PBE0 run on ScHf2TaO8 (Immm) finished: formation energy = -3.5 eV per atom
r2SCAN meta-GGA run on Tl₂Cu₂ZrTiTe₆ (C2/m, no. 12) finished: formation energy = -0.6 eV per atom
r2SCAN meta-GGA run on ScZr₂Ga₂ (P4/mbm, no. 127) finished: formation energy = -0.6 eV per atom
DFT (PBEsol) run on Fe2Pd7 (Fmmm) finished: formation energy = -0.1 eV per atom
r2SCAN meta-GGA run on Ba₃Mg₂Ag₂Au₄ (P3̄m1, no. 164) finished: formation energy = -0.6 eV per atom
r2SCAN meta-GGA run on Ba₆Au₅As (Immm, no. 71) finished: formation energy = -0.9 eV per atom
r2SCAN+rVV10 run on YPoBr (Pmmn, no. 59) finished: formation energy = -1.7 eV per atom
HSEsol run on WOCl₄ (I4, no. 79) finished: formation energy = -1.2 eV per atom; vs experiment: formation enthalpy = -671.11 kJ/mol, or -1.1593 eV/atom (single crystal, 298.15 K, solution calorimetry)
MACE-MPA-0 (machine-learned potential) run on Hf₂V₃Cu (R3̄m, no. 166) finished: formation energy = 0.0 eV per atom
r2SCAN+rVV10 run on C12H8CuN10 (P21/c) finished: formation energy = 0.2 eV per atom
DFT (PBEsol) run on Lu₂AlSi₂ (Immm, no. 71) finished: formation energy = -0.7 eV per atom
r2SCAN+rVV10 run on ScIrS₃ (C2/m, no. 12) finished: formation energy = -1.3 eV per atom
r2SCAN meta-GGA run on CaZnOS (P63mc) finished: formation energy = -2.1 eV per atom
r2SCAN meta-GGA run on CsCeZnS₃ (Cmcm, no. 63) finished: formation energy = -1.8 eV per atom
r2SCAN meta-GGA run on Na₂(H₂SeO₃)(SeO₄)·H₂O (Cmc2₁, no. 36) finished: formation energy = -1.2 eV per atom
r2SCAN meta-GGA run on Cs2Rb2OAt2 (I4/mmm) finished: formation energy = -1.5 eV per atom